At the DFT (r2SCAN) level, CsCl-type HgLu (Pm-3m, No. 221) shows a lutetium 5d density of states at the Fermi energy per eV per lutetium atom of 0.77, a lutetium 4f density of states at the Fermi energy per eV per lutetium atom of 0.001 and a mercury 5d density of states at the Fermi energy per eV per mercury atom of 0.029.

At the DFT (r2SCAN) level, Ni$_2$MgY$_2$ (Immm, No. 71) shows an yttrium 4d density of states at the Fermi energy per eV per yttrium atom of 0.82 and a nickel 3d density of states at the Fermi energy per eV per nickel atom of 0.42.